First-principles data

Within r2SCAN, YPtGe (yttrium platinum germanide) in Pnma is found to have a unit cell volume (12 atoms) of 232.4 Å³. Within r2SCAN+rVV10, GaCr8Te16 in R-3m is found to have a volume of the conventional unit cell (hexagonal axes, Z = 3) of 1979 Å³ and a volume per atom of 26.39 Å³. Within PBE, CsTl4Br5 (cesium thallium bromide) in C2/m is found to have a unit cell volume of 819.8 Å³ and a number of atoms in the cell of 20. Within r2SCAN, Hf3Co8Ga intermetallic in R-3m is found to have a cell volume V (hexagonal axes) of 480.2 Å³ and a number of atoms in the cell of 36. Within r2SCAN+rVV10, potassium triiodomercurate(II) in Pna21 is found to have a unit-cell volume of 811.6 Å³ and a number of formula units Z of 4. Within r2SCAN, Cd2HgSTe2 in P3m1 is found to have a conventional cell volume (Z = 1) of 191.9 Å³. ZrNiBeZn intermetallic in F-43m was studied in r2SCAN+rVV10, where its unit-cell volume (16 atoms) equals 212.6 Å³. Within r2SCAN+D3(BJ), ordered Al0.5Ga0.5Se2 in P1 is found to have a volume of the conventional unit cell of 155.0 Å³ and a number of atoms in the cell of 6. Within PBEsol, SnZrN2 in Ima2 is found to have a unit-cell volume of 270.4 Å³ and a number of atoms in the cell of 16. Within r2SCAN, MgNiB (magnesium nickel boride) in P6222 is found to have a unit cell volume (18 atoms) of 200.7 Å³. Within r2SCAN, TlAlPAs in Pmm2 is found to have a cell volume V of 99.71 Å³ and a number of formula units Z of 1. Hf3Pb2 in P4/mbm was studied in r2SCAN+SOC, where its unit cell volume (Z = 2) equals 229.5 Å³. Within r2SCAN, Ge2Te5 in C2/m is found to have a unit cell volume of 466.0 Å³ and a number of atoms in the cell of 14. Within r2SCAN, Ca(BF4)2 in P21/c is found to have a conventional cell volume of 541.6 Å³ and a number of formula units Z of 4. Within r2SCAN+rVV10, Na2TlPuI6 (sodium thallium plutonium iodide) in R3 is found to have a unit cell volume (hexagonal axes) of 1227 Å³ and a number of formula units Z of 3. Within rev-vdW-DF2, Sn(NH3)BrCl in Cm is found to have a unit cell volume of 252.7 Å³ and a number of formula units Z of 2. Within r2SCAN, half-Heusler HfPtGe is found to have a unit cell volume (12 atoms) of 230.1 Å³. Within LAK, MgBa2TeO6 in Fm-3m is found to have a unit cell volume of 549.2 Å³, a number of formula units Z of 4 and a volume per atom of 13.73 Å³. Within MS2, AuSnAs in R3m is found to have a unit cell volume (hexagonal axes) of 259.2 Å³ and a number of atoms in the cell of 9. H4GeNCl3 in R3 was studied in HSE06+D3, where its unit cell volume (hexagonal axes) equals 495.7 Å³ and its number of atoms in the cell equals 27. AuInSn intermetallic in Amm2 was studied in PBEsol, where its unit-cell volume equals 575.8 Å³ and its number of atoms in the cell equals 24. B1 barium monoselenide was studied in rSCAN, where its cell volume (Z = 4) equals 293.0 Å³. WTc2Ru5 intermetallic in Amm2 was studied in r2SCAN, where its unit cell volume (16 atoms) equals 223.0 Å³ and its volume per atom equals 13.94 Å³. Within PBEsol, InGa4P4Sb in Imm2 is found to have a cell volume V of 449.9 Å³, a number of formula units Z of 2 and a volume per atom of 22.49 Å³.